DFT results

Crystal  Symmetry  System  Functional  Theoretical bandgap energy [eV]
monoclinic Na2Ag2CdCl6  No. 12  -  DFT (r2SCAN)  2.8
trigonal TlHgRhF6  No. 149  -  hybrid DFT (HSE06)  3.4
rhombohedral V2TiTa2C5  No. 160  -  DFT (PBEsol)  0.0
rhombohedral Ca2AsI  No. 166  -  r²SCAN+rVV10  1.8
tetragonal Pt2Si  No. 139  -  hybrid DFT (HSE06)  0.0
orthorhombic AuIn4S3  No. 59  -  hybrid DFT (HSE06)  0.0
wolframite-type MnMoO4  -  (001) plane strained biaxially by -0.75%  PBEsol+DMFT  2.0
rhombohedral SrMgS2O8  No. 148  (0001) plane strained biaxially by +1.5%  HISS  9.3